## Mo3Co [Pm-3n]
LDA+SOC results
remark: doubtful
total magnetic moment: 1.03 μB/formula unit

## ScY2Si2 [P4/mbm]
r2SCAN meta-GGA results
total magnetic moment: 0.53 μB/formula unit